Computed values

Formula & Symmetry & Method & Remark & Result \\
\hline
orthorhombic MgZnO$_2$ & Imma & SevenNet-l3i5 (machine-learned potential) & - & unit cell volume (32 atoms) 317.8 Å³; volume per atom 9.931 Å³ \\
Mg2AgBiO4 & Pmc21 & MACE-MPA-0 (machine-learned potential) & - & volume of the conventional unit cell (Z = 2) 224.8 Å³; volume per atom 14.05 Å³ \\
SiO2 & C2221 & optB88-vdW & - & unit-cell volume 342.1 Å³; number of atoms in the cell 24 \\
tetragonal Cd$_4$SnTe$_5$ & I4/mmm & DFT-PBEsol & - & volume of the conventional unit cell (Z = 2) 554.0 Å³ \\
antifluorite Li$_2$Te & - & MACE-MPA-0 (a learned potential that was trained on PBE), at its own relaxed structure and not DFT's & - & unit-cell volume 276.1 Å³; number of atoms in the cell 12 \\
tetragonal LuYAl2O6 & P4/mmm & DFT-PBEsol & - & cell volume V (10 atoms) 99.20 Å³ \\
monoclinic Sc$_2$Te$_3$ & C2/c & r2SCAN+rVV10 & - & unit cell volume 594.2 Å³; number of formula units Z 4 \\
trigonal InAl$_2$P$_2$N & P3m1 & DFT (LDA) & - & volume of the unit cell 108.6 Å³; number of atoms in the cell 6 \\
orthorhombic Rb$_2$K$_2$Cd$_2$SnSi & Amm2 & DFT-PBEsol & - & unit cell volume (16 atoms) 578.1 Å³ \\
orthorhombic MgS & Cmmm & r2SCAN+rVV10 & - & unit-cell volume 372.2 Å³; number of atoms in the cell 20 \\
cubic AuIn$_2$ & Fm$\bar{3}$m & DFT-PBE & - & unit cell volume (12 atoms) 299.7 Å³ \\
Ho3Mg3RhAu2 & P-62m & DFT-PBE & - & volume of the unit cell (Z = 1) 198.6 Å³ \\
orthorhombic Hf$_3$ZrO$_8$ & Immm & DFT-PBE & - & volume of the unit cell 306.9 Å³; number of atoms in the cell 24 \\
triclinic Cd$_2$PbSiPAs$_3$ & P1 & DFT-r2SCAN & - & cell volume (Z = 1) 209.0 Å³; volume per atom 26.12 Å³ \\
tetragonal HfZrCo$_2$ & P4/mmm & DFT-r2SCAN & - & unit-cell volume 64.88 Å³; number of formula units Z 1 \\
Sr3Ti2SnO9 & P-3m1 & CAM-B3LYP & - & volume of the conventional unit cell 185.0 Å³; number of atoms in the cell 15; volume per atom 12.33 Å³ \\
cubic Cs$_2$LiGaCl$_6$ & Fm$\bar{3}$m & DFT-PBE & - & unit-cell volume 1105 Å³; number of atoms in the cell 40 \\
monoclinic LiPd$_2$InO$_6$ & C2/m & DFT-r2SCAN & - & unit cell volume 246.6 Å³; number of atoms in the cell 20; volume per atom 12.33 Å³ \\
orthorhombic BaAgPdZn$_2$ & F222 & HISS & - & unit cell volume (Z = 4) 455.8 Å³ \\
Ga2Al4NAs5 & P3m1 & DFT-PBEsol & - & unit cell volume (12 atoms) 247.2 Å³ \\
hexagonal SrCaSn & P$\bar{6}$2m & DFT-PBE & - & unit cell volume 319.3 Å³; number of formula units Z 3 \\
rhombohedral PbSn & R$\bar{3}$m & MACE-MPA-0 (machine-learned potential) & - & unit cell volume (hexagonal axes, Z = 3) 179.1 Å³; volume per atom 29.85 Å³ \\
La3PdAl3Si2 & P-62m & PET-OMat-S (machine-learned potential) & - & volume of the unit cell 200.1 Å³; number of atoms in the cell 9 \\
tetragonal Ti$_4$CuPt$_3$Al$_8$ & I4/mmm & MACE-MPA-0 (machine-learned potential) & - & unit cell volume 483.7 Å³; number of formula units Z 2 \\
D022 VAl$_3$ & - & PET-OMat-S (machine-learned potential) & - & volume of the conventional unit cell (Z = 2) 117.7 Å³ \\
tetragonal CdZn$_3$O$_4$ & P$\bar{4}$m2 & TM & - & unit cell volume (8 atoms) 104.0 Å³; volume per atom 13.00 Å³ \\
tetragonal LiAgGa$_2$Se$_4$ & I$\bar{4}$2m & DFT-r2SCAN & - & volume of the conventional unit cell 382.6 Å³; number of formula units Z 2; volume per atom 23.91 Å³ \\
monoclinic Ag$_2$ZnGeSeS$_3$ & Cm & DFT-r2SCAN & - & volume of the conventional unit cell 355.2 Å³; number of atoms in the cell 16 \\
NiAs-type MgSe & P6$_3$/mmc & AM05 & - & unit-cell volume 83.27 Å³; number of atoms in the cell 4 \\
orthorhombic Fe$_5$Mn$_6$Ge & Immm & DFT-PBEsol & doubtful & unit cell volume 254.4 Å³; number of atoms in the cell 24 \\
triclinic SnSi$_2$ & P$\bar{1}$ & GFN1-xTB (tight binding) & - & volume of the conventional unit cell 149.1 Å³; number of formula units Z 2 \\
hexagonal ZrScGa$_4$ & P6/mmm & DFT-PBEsol & - & unit cell volume 102.1 Å³; number of atoms in the cell 6 \\